Simulation summary

MnNbSi in Pnma, orthorhombic
functional: r²SCAN
⟨q_Bader⟩(Nb): 1.02 e
⟨q_Bader⟩(Mn): 0.09 e
⟨q_Bader⟩(Si): -1.10 e

afwillite (Ca3Si2O6(OH)2·2H2O)
functional: r²SCAN
Froehlich coupling parameter of the electron polaron: 2.61
polaron binding energy E_pol (electron): 184 meV
electron polaron mass: 0.81 m_0
dimensionless Fröhlich hole–phonon coupling constant: 8.10
effective LO phonon energy ħω_LO: 68 meV